Computed values

1. tetragonal Co5Mn4Zn (P4/mmm, no. 123): DFT-r2SCAN states at the Fermi level 0.76 per eV per atom
2. tetragonal GaLaRh2Sn (P4/nmm, no. 129): DFT-r2SCAN states at the Fermi level 0.78 per eV per atom
3. monoclinic Cu3Pd4Pt2 (C2/m, no. 12): DFT-r2SCAN states at the Fermi level 1.16 per eV per atom
4. tetragonal GaNiTi2 (P4/mmm, no. 123): DFT-r2SCAN states at the Fermi level 0.52 per eV per atom
5. tetragonal InRh2Y (P4/mmm, no. 123): DFT-r2SCAN states at the Fermi level 0.51 per eV per atom
6. tetragonal BaCuGeIn2 (I4mm, no. 107): DFT-r2SCAN states at the Fermi level 0.28 per eV per atom
7. tetragonal ScTiZn2 (P4/mmm, no. 123): DFT-r2SCAN states at the Fermi level 0.40 per eV per atom
8. tetragonal CuLa8Mn7O24 (P4/mmm, no. 123): r2SCAN+U states at the Fermi level 0.077 per eV per atom